Calculated properties

Fe₃Ni₈ (110) surface (space group C2/m, No. 12), film 9.5 angstroms in thickness by HSE12s (remark: doubtful: the run may have ended in a false, metastable or unconverged electronic or spin state) => spin polarization near the Fermi level 12.98 %, maximum site-projected spin moment 3.602 μB
Au₈CrZr (space group P4/m, No. 83) by WC (remark: doubtful) => spin polarization near the Fermi level 40.55 %
Cu₂Pt₉W (space group P4/mmm, No. 123), Co dopant on a Cu site, sublattice concentration 1/8 by DFT (PBEsol) => spin polarization near the Fermi level -6.15 %
Cs₂F₆KTi (space group Fm3̄m, No. 225), under biaxial strain of -2.25% in the (111) plane by r2SCAN meta-GGA => spin polarization near the Fermi level 100 %, maximum site-projected spin moment 0.901 μB, mean in-plane stress σ∥ (positive = tensile) -1.302 GPa